With r2SCAN, we obtain for HfZrN (space group P3m1) a magnetization of 0.051 T and a spin polarization at E_F of -14 %.
Calculations on Fe₃Co₅ (space group C2) with r2SCAN yield a magnetization of 2.34 T and a spin polarization at E_F of -53 %.
Calculations on Fe₃Ga (space group Immm) with r2SCAN yield a magnetization of 1.82 T and a spin polarization at E_F of -35 %.
Calculations on Ba₃EuPa₂O₉ (space group C2) with r2SCAN yield a magnetization of 0.31 T.